Task: estimate the r2SCAN meta-GGA result for SmBO3 (space group P-1).
Answer: constant-volume heat capacity at 50 K 13.5 J/(mol K), constant-volume heat capacity at 100 K 36.5 J/(mol K), constant-volume heat capacity at 200 K 65.0 J/(mol K), constant-volume heat capacity at 298 K 82.0 J/(mol K), constant-volume heat capacity at 600 K 106.5 J/(mol K) and constant-volume heat capacity at 1000 K 117.0 J/(mol K)

Task: estimate the r2SCAN meta-GGA result for CrB-type GeY.
Answer: constant-volume heat capacity at 50 K 15.0 J/(mol K), constant-volume heat capacity at 100 K 34.4 J/(mol K), constant-volume heat capacity at 200 K 45.2 J/(mol K), constant-volume heat capacity at 298 K 47.6 J/(mol K), constant-volume heat capacity at 600 K 49.4 J/(mol K) and constant-volume heat capacity at 1000 K 49.6 J/(mol K)

Task: estimate the r2SCAN meta-GGA result for BaRh2Ge2 (space group I4/mmm).
Answer: constant-volume heat capacity at 50 K 41.5 J/(mol K), constant-volume heat capacity at 100 K 82.0 J/(mol K), constant-volume heat capacity at 200 K 110.5 J/(mol K), constant-volume heat capacity at 298 K 118.0 J/(mol K), constant-volume heat capacity at 600 K 123.0 J/(mol K) and constant-volume heat capacity at 1000 K 124.0 J/(mol K)

Task: estimate the r²SCAN+U result for triclinic CoO₁₃Te₆ (space group P-1).
Answer: constant-volume heat capacity at 50 K 84 J/(mol K), constant-volume heat capacity at 100 K 192 J/(mol K), constant-volume heat capacity at 200 K 326 J/(mol K), constant-volume heat capacity at 298 K 394 J/(mol K), constant-volume heat capacity at 600 K 466 J/(mol K) and constant-volume heat capacity at 1000 K 486 J/(mol K)

Q: What does r²SCAN+rVV10 give for rhombohedral AsCdPSn (space group R3m)?
A: The constant-volume heat capacity at 50 K is 36.4 J/(mol K), the constant-volume heat capacity at 100 K is 63.2 J/(mol K), the constant-volume heat capacity at 200 K is 86.0 J/(mol K), the constant-volume heat capacity at 298 K is 92.8 J/(mol K), the constant-volume heat capacity at 600 K is 98.0 J/(mol K) and the constant-volume heat capacity at 1000 K is 99.2 J/(mol K).

Q: What does r²SCAN+U give for monoclinic O₉Sc₂V₄ (space group P2/c)?
A: The constant-volume heat capacity at 50 K is 18 J/(mol K), the constant-volume heat capacity at 100 K is 86 J/(mol K), the constant-volume heat capacity at 200 K is 214 J/(mol K), the constant-volume heat capacity at 298 K is 282 J/(mol K), the constant-volume heat capacity at 600 K is 346 J/(mol K) and the constant-volume heat capacity at 1000 K is 364 J/(mol K).

Q: What does r2SCAN meta-GGA give for Y2Cu2O2SeS (space group P4mm)?
A: The constant-volume heat capacity at 50 K is 56.0 J/(mol K), the constant-volume heat capacity at 100 K is 108.0 J/(mol K), the constant-volume heat capacity at 200 K is 156.8 J/(mol K), the constant-volume heat capacity at 298 K is 176.0 J/(mol K), the constant-volume heat capacity at 600 K is 192.8 J/(mol K) and the constant-volume heat capacity at 1000 K is 196.8 J/(mol K).

Task: estimate the r2SCAN meta-GGA result for tetragonal AgBO₄Zn₂ (space group I-42m).
Answer: constant-volume heat capacity at 50 K 32.0 J/(mol K), constant-volume heat capacity at 100 K 67.2 J/(mol K), constant-volume heat capacity at 200 K 113.6 J/(mol K), constant-volume heat capacity at 298 K 143.2 J/(mol K), constant-volume heat capacity at 600 K 180.0 J/(mol K) and constant-volume heat capacity at 1000 K 192.0 J/(mol K)